crystal; symmetry; system; method; paramagnet's gap in DMFT's optics [eV]; reflectance at 5000 nm by DMFT [%]; absorption coefficient at 5000 nm by DMFT [per μm]; weight of the conductivity under 0.5 eV by DMFT, as a share of the bands' [%]; solar absorptance of a flat surface by DMFT [%]; daylight transmittance of a metal's 10 nm film by DMFT [%]
orthorhombic Ba2Ni3N2; Cmce, no. 64; double counting: following, bands: r2scan, kelvin: 600, wavelength: 5000; r2SCAN+DMFT at 600 K with no U on the anions; 0.0; 74; 20.9; 88; 65; 57